According to r2SCAN+rVV10, Hf2S3Se3 in Pm has a mass density of 6.39 g cm⁻³, a decomposition energy (negative if stable) of 63 meV/atom and an atomisation energy per atom of 5.09 eV atom⁻¹.